Simulation summary

Within DFT (r2SCAN), YHfCoAs2 [P63mc, no. 186] is found to have a net moment per formula unit of 0.00 μB.

SiTe [Cmc21, no. 36] was studied in r²SCAN+rVV10, where its net moment per formula unit equals 0.00 μB.

MgCoPdO3 [P21/m, no. 11] was studied in r²SCAN+U, where its net moment per formula unit equals 0.00 μB.

melilite-type Ba2MnSi2O7 was studied in DFT (r2SCAN) (remark: the magnetic order is undecided), where its net moment per formula unit equals 0.00 μB.